Simulation summary

With r2SCAN + SOC, we obtain for holes in CaTa2O3(PO4)2 [C2/c] a highest power factor over relaxation time (300 K) of 4.7 ×10¹⁰ W/(m K² s), a highest power factor over relaxation time (600 K) of 6.8 ×10¹⁰ W/(m K² s) and a highest power factor over relaxation time (900 K) of 9.2 ×10¹⁰ W/(m K² s).